Calculated properties

compound & space group & functional & computed onset above band gap [eV] & onset of direct absorption at 10 per μm [eV] & direct absorption at 589 nm [per μm] & efficiency of an ideal solar cell 0.5 μm thick by direct absorption [%] \\
\hline
MnRbCs$_{2}$Cl$_{6}$ & I4/mmm & r2SCAN+U+rVV10 shifted to the HSE06 gap & 0.14 & 3.40 & 1.7 & 15.6 \\